Computed values

[r2SCAN] monoclinic Ag4Au4Al (space group Cm): cell volume = 307.8 Å³, number of formula units Z = 2, volume per atom = 17.10 Å³
[PBE] tetragonal PbZrO3 (space group P4mm): cell volume = 74.95 Å³, number of atoms in the cell = 5, volume per atom = 14.99 Å³
[r²SCAN+rVV10] monoclinic Si3O4N2H2 (space group C2/c): cell volume (Z = 4) = 472.6 Å³
[LDA] InAlO3 (space group Cm): cell volume (Z = 4) = 215.4 Å³, volume per atom = 10.77 Å³
[r2SCAN] CuGaS2 (space group Pmc21): cell volume (8 atoms) = 148.6 Å³
[r2SCAN] cubic Mg3ZnSe4 (space group Pm-3m): cell volume = 160.7 Å³, number of formula units Z = 1
[r²SCAN+rVV10] GdPdBi (space group F-43m): cell volume = 300.0 Å³, number of atoms in the cell = 12
[PBEsol] rhombohedral Al2S3 (space group R-3c): cell volume (hexagonal axes) = 512.5 Å³, number of atoms in the cell = 30
[r2SCAN] trigonal CaMgS2O8 (space group P-3m1): cell volume = 147.2 Å³, number of formula units Z = 1, volume per atom = 12.27 Å³
[r2SCAN] hexagonal Cu5In (space group P-62m): cell volume (Z = 1) = 78.18 Å³
[r²SCAN+rVV10] SiH2I2 (space group Fmm2): cell volume = 524.6 Å³, number of formula units Z = 4, volume per atom = 26.23 Å³
[LDA] 9R Cu: cell volume (hexagonal axes, 9 atoms) = 98.63 Å³
[PBEsol+D3(BJ)] tetragonal Sn4Te5 (space group I4/m): cell volume = 537.1 Å³, number of atoms in the cell = 18
[PBEsol] Pd12AuPb3 (space group P4/mmm): cell volume = 257.9 Å³, number of formula units Z = 1
[PBEsol] Zr2Mo2CN (space group P2/m): cell volume = 83.68 Å³, number of formula units Z = 1, volume per atom = 13.95 Å³
[PBE] hexagonal La2Cu2I (space group P-6m2): cell volume (5 atoms) = 139.6 Å³, volume per atom = 27.92 Å³
[r2SCAN] monoclinic Cd3O2S (space group Cc): cell volume (24 atoms) = 451.0 Å³
[r²SCAN+rVV10] C16H12ClFO2S (space group P-1): cell volume = 669.9 Å³, number of atoms in the cell = 66, volume per atom = 10.15 Å³
[PET-MAD-S 1.6 (machine-learned potential)] LaIr3Si2 (space group P6/mmm): cell volume (Z = 1) = 101.1 Å³
[r2SCAN] orthorhombic Sc2ZnN (space group Cmcm): cell volume = 240.8 Å³, number of formula units Z = 4
[r2SCAN] tetragonal Pt2CuZn (space group P4/mmm): cell volume (4 atoms) = 55.19 Å³, volume per atom = 13.80 Å³
[HSE06] tetragonal AgBGeSe4 (space group I-4): cell volume = 327.8 Å³, number of atoms in the cell = 14
[PBEsol] rhombohedral C3Si (space group R3m): cell volume (hexagonal axes, Z = 3) = 96.68 Å³
[r²SCAN+D4] 2H-NbSe2: cell volume (Z = 2) = 135.8 Å³